Calculated properties

cubic Rb2AgLuF6 (Fm-3m) by DFT (r2SCAN) -> splitting of the top two valence bands 0.00 eV
monoclinic NaLiHgTe2 (C2/m) by r2SCAN+rVV10 -> splitting of the top two valence bands 0.16 eV
monoclinic C14H18Br4GeN2 (C2/m) by r2SCAN+rVV10 -> splitting of the top two valence bands 0.31 eV
orthorhombic Cs2TiO2S (Cmcm) by DFT (r2SCAN) -> splitting of the top two valence bands 0.34 eV
rhombohedral K4Tb3YS8 (R-3m) by r2SCAN+rVV10 -> splitting of the top two valence bands 0.00 eV
AuS (C2/m) by r2SCAN+rVV10 -> splitting of the top two valence bands 0.15 eV
orthorhombic ordered Mg0.5Cd0.5O (Pmmn) by DFT (r2SCAN) -> splitting of the top two valence bands 0.00 eV
tetragonal SrScS2F (P4/mmm) by DFT (r2SCAN) -> splitting of the top two valence bands 1.60 eV